DFT results

According to r2SCAN meta-GGA, Ca2MnWN4 (space group Pmn21) has a vibrational entropy at 50 K of 12.8 J/(mol K), a vibrational entropy at 100 K of 44.0 J/(mol K), a vibrational entropy at 200 K of 110.4 J/(mol K), a vibrational entropy at 298 K of 166.4 J/(mol K), a vibrational entropy at 600 K of 285.6 J/(mol K) and a vibrational entropy at 1000 K of 382.4 J/(mol K). At the r2SCAN meta-GGA level, HfNb₃O₆ (space group R3̄, No. 148) shows a vibrational entropy at 50 K of 8 J/(mol K), a vibrational entropy at 100 K of 37 J/(mol K), a vibrational entropy at 200 K of 112 J/(mol K), a vibrational entropy at 298 K of 180 J/(mol K), a vibrational entropy at 600 K of 331 J/(mol K) and a vibrational entropy at 1000 K of 452 J/(mol K). According to r2SCAN meta-GGA, Na2MnCr2Se6 (space group C2/m) has a vibrational entropy at 50 K of 35 J/(mol K), a vibrational entropy at 100 K of 123 J/(mol K), a vibrational entropy at 200 K of 271 J/(mol K), a vibrational entropy at 298 K of 371 J/(mol K), a vibrational entropy at 600 K of 557 J/(mol K) and a vibrational entropy at 1000 K of 695 J/(mol K). At the r2SCAN meta-GGA level, type-II clathrate Ge (space group Fd-3m) shows a vibrational entropy at 50 K of 3.1 J/(mol K), a vibrational entropy at 100 K of 10.0 J/(mol K), a vibrational entropy at 200 K of 22.5 J/(mol K), a vibrational entropy at 298 K of 31.3 J/(mol K), a vibrational entropy at 600 K of 48.0 J/(mol K) and a vibrational entropy at 1000 K of 60.6 J/(mol K). In experiments on Ge (cubic, Fd-3m), the standard entropy is 31 J/(mol K). At the r2SCAN meta-GGA level, post-perovskite calcium iridate (CaIrO3) shows a vibrational entropy at 50 K of 4.5 J/(mol K), a vibrational entropy at 100 K of 20.0 J/(mol K), a vibrational entropy at 200 K of 58.0 J/(mol K), a vibrational entropy at 298 K of 92.5 J/(mol K), a vibrational entropy at 600 K of 168.0 J/(mol K) and a vibrational entropy at 1000 K of 229.0 J/(mol K). At the r2SCAN meta-GGA level, ZnAs₂O₄ (zinc metaarsenite) (space group P4₂/mbc, No. 135) shows a vibrational entropy at 50 K of 14.7 J/(mol K), a vibrational entropy at 100 K of 46.9 J/(mol K), a vibrational entropy at 200 K of 107.8 J/(mol K), a vibrational entropy at 298 K of 157.5 J/(mol K), a vibrational entropy at 600 K of 263.9 J/(mol K) and a vibrational entropy at 1000 K of 349.3 J/(mol K). At the r2SCAN meta-GGA level, Li2SnTeO6 (space group Pnn2) shows a vibrational entropy at 50 K of 8 J/(mol K), a vibrational entropy at 100 K of 35 J/(mol K), a vibrational entropy at 200 K of 105 J/(mol K), a vibrational entropy at 298 K of 169 J/(mol K), a vibrational entropy at 600 K of 315 J/(mol K) and a vibrational entropy at 1000 K of 436 J/(mol K). At the r2SCAN+U level, Ba₂Co(SeO₃)₂Cl₂ (space group Pnnm, No. 58) shows a vibrational entropy at 50 K of 42 J/(mol K), a vibrational entropy at 100 K of 126 J/(mol K), a vibrational entropy at 200 K of 264 J/(mol K), a vibrational entropy at 298 K of 364 J/(mol K), a vibrational entropy at 600 K of 566 J/(mol K) and a vibrational entropy at 1000 K of 725 J/(mol K). According to r2SCAN meta-GGA, AlV₃O₉ (space group C2/c, No. 15) has a vibrational entropy at 50 K of 20 J/(mol K), a vibrational entropy at 100 K of 62 J/(mol K), a vibrational entropy at 200 K of 157 J/(mol K), a vibrational entropy at 298 K of 238 J/(mol K), a vibrational entropy at 600 K of 421 J/(mol K) and a vibrational entropy at 1000 K of 575 J/(mol K). At the r2SCAN meta-GGA level, delafossite CuAlO2 (space group R-3m) shows a vibrational entropy at 50 K of 3.6 J/(mol K), a vibrational entropy at 100 K of 14.8 J/(mol K), a vibrational entropy at 200 K of 40.0 J/(mol K), a vibrational entropy at 298 K of 64.4 J/(mol K), a vibrational entropy at 600 K of 121.6 J/(mol K) and a vibrational entropy at 1000 K of 169.2 J/(mol K). When it is measured, the standard entropy is 67 J/(mol K) (298 K). At the r2SCAN+U level, KMo₅O₁₃ (space group P2₁, No. 4) shows a vibrational entropy at 50 K of 23 J/(mol K), a vibrational entropy at 100 K of 87 J/(mol K), a vibrational entropy at 200 K of 236 J/(mol K), a vibrational entropy at 298 K of 365 J/(mol K), a vibrational entropy at 600 K of 648 J/(mol K) and a vibrational entropy at 1000 K of 878 J/(mol K). At the r2SCAN+U level, SrMnSeO₆ (space group P312, No. 149) shows a vibrational entropy at 50 K of 9.0 J/(mol K), a vibrational entropy at 100 K of 35.1 J/(mol K), a vibrational entropy at 200 K of 94.5 J/(mol K), a vibrational entropy at 298 K of 150.3 J/(mol K), a vibrational entropy at 600 K of 279.0 J/(mol K) and a vibrational entropy at 1000 K of 387.0 J/(mol K).